[r2SCAN meta-GGA] gadolinium magnesium manganese hydride (GdMg2MnH8) in P-3m1, No. 164: conventional cell volume = 103.1 Å³, number of formula units Z = 1
[DFT (PBEsol)] TiCu3 intermetallic in Pm-3m, No. 221: unit cell volume (4 atoms) = 51.35 Å³
[LDA+U] Ba3MgZn2B3O9F3 in R3, No. 146: unit cell volume (hexagonal axes) = 805.8 Å³, number of formula units Z = 3
[PET-OMat-S+D3(BJ) (machine-learned potential)] Zn8SeTe7 in Pmm2: unit cell volume = 439.6 Å³, number of formula units Z = 1
[DFT (PBEsol)] B1 LaS: conventional cell volume (Z = 4) = 195.5 Å³
[DFT-LDA] hafnium tungsten titanium oxide (HfWTi2O8) in Cm, No. 8: volume of the conventional unit cell (24 atoms) = 298.2 Å³
[r2SCAN+rVV10] barium magnesium neptunium sulfide (Ba2MgNpS5) in Cmc2_1, No. 36: unit-cell volume = 949.0 Å³, number of formula units Z = 4
[DFT (PBEsol)] In2ScTi5Ag4 intermetallic in I4/mmm, No. 139: cell volume V = 421.4 Å³, number of atoms in the cell = 24, volume per atom = 17.56 Å³
[MS-PBEl] WRhPt in Imm2: cell volume = 87.48 Å³, number of formula units Z = 2, volume per atom = 14.58 Å³
[SevenNet-0+D3(BJ) (machine-learned potential)] GaAlPSb in I212121: unit-cell volume = 383.7 Å³, number of formula units Z = 4
[DFT (PBEsol)] Pd2Cu2In intermetallic in C2/m, No. 12: unit-cell volume (Z = 2) = 143.6 Å³
[PET-MAD-S 1.6 (machine-learned potential)] wurtzite LiI: unit-cell volume (4 atoms) = 130.5 Å³
[SevenNet-0 (machine-learned potential)] strontium ruthenium oxide (SrRuO3) in Imma, No. 74: unit cell volume = 251.4 Å³, number of atoms in the cell = 20
[r2SCAN+rVV10] Be2NOF5 in P2_12_12_1, No. 19: cell volume = 451.8 Å³, number of atoms in the cell = 36
[Stillinger-Weber (force field)] mercury zinc telluride (Hg2ZnTe3) in P3m1, No. 156: unit-cell volume (6 atoms) = 190.6 Å³, volume per atom = 31.77 Å³
[r2SCAN+U] calcium chromium rhodium oxide (CaCrRhO4) in P2_1/m, No. 11: unit cell volume (Z = 4) = 339.4 Å³, volume per atom = 12.12 Å³
[DFT (PBEsol)] Sr4Ag intermetallic in Fmmm, No. 69: unit cell volume (Z = 4) = 834.2 Å³
[r2SCAN+rVV10] potassium gold zirconium telluride (K2Au2ZrTe4) in C2/m, No. 12: unit cell volume = 527.6 Å³, number of atoms in the cell = 18
[r2SCAN meta-GGA] silver zinc oxide (Ag2ZnO4) in Fd-3m, No. 227: conventional cell volume (56 atoms) = 692.7 Å³
[optB88-vdW] L12 Mn3Ir in Pm-3m: cell volume (4 atoms) = 49.80 Å³
[DFT (PBEsol)] Cu9Ni2Au intermetallic in P4/mmm, No. 123: unit-cell volume = 139.9 Å³, number of atoms in the cell = 12
[DFT (PBE)] lead mercury selenide (Pb3HgSe4) in R-3m, No. 166: unit cell volume (hexagonal axes, Z = 3) = 685.0 Å³
[r2SCAN meta-GGA] strontium lanthanum aluminum oxide (Sr2LaAlO5) in Ima2, No. 46: unit-cell volume = 518.8 Å³, number of formula units Z = 4
[DFT (PBEsol)] InGa3As3Sb in Cm, No. 8: cell volume V = 406.7 Å³, number of atoms in the cell = 16